{"formula": "In3AsTeSe2", "sg": "Cm", "xc": "r2SCAN+rVV10", "incompressibility [GPa]": 32}
{"formula": "Cd2HgSeTe2", "sg": "P3m1", "xc": "Stillinger-Weber (force field)", "incompressibility [GPa]": 46}
{"formula": "CeOsSi3", "sg": "I4mm", "xc": "DFT (r2SCAN)", "incompressibility [GPa]": 123}
{"formula": "Pd4NiAgIn6", "sg": "I4/mmm", "xc": "DFT (PBEsol)", "incompressibility [GPa]": 124}
{"formula": "TaFeGe", "sg": "Pnma", "xc": "r2SCAN+rVV10", "incompressibility [GPa]": 190}
{"formula": "MgY2Ag", "sg": "P4mm", "xc": "DFT (PBEsol)", "incompressibility [GPa]": 52}
{"formula": "Ca3InO", "sg": "P63/mmc", "xc": "DFT (r2SCAN)", "incompressibility [GPa]": 44}
{"formula": "ordered Sn3.5Ge2.5C", "sg": "Cm", "xc": "PET-MAD-S 1.6 (machine-learned potential)", "incompressibility [GPa]": 59}
{"formula": "TiGeO4", "sg": "I41/amd", "xc": "PET-OMat-S+D3(BJ) (machine-learned potential)", "incompressibility [GPa]": 209}
{"formula": "BaGa2SiS6", "sg": "P1", "xc": "DFT (r2SCAN)", "incompressibility [GPa]": 37}
{"formula": "AgSn4Se8", "sg": "R-3m", "xc": "r2SCAN+rVV10", "incompressibility [GPa]": 40}
{"formula": "Ba8ZnCd3", "sg": "C2/m", "xc": "DFT (PBEsol)", "incompressibility [GPa]": 16}
{"formula": "Mn8B3C", "sg": "P422", "xc": "PET-OMat-S (machine-learned potential)", "incompressibility [GPa]": 238}
{"formula": "Zr5Sn3C", "sg": "P63/mcm", "xc": "DFT (r2SCAN)", "incompressibility [GPa]": 120}
{"formula": "CaYAs2", "sg": "R-3m", "xc": "DFT (r2SCAN)", "incompressibility [GPa]": 60}
{"formula": "BaNi4Sn12", "sg": "Im-3", "xc": "DFT (r2SCAN)", "incompressibility [GPa]": 73}